Calculated properties

Cr₃K₂As₃ (Amm2, no. 38)
functional: r²SCAN
incompressibility: 32 GPa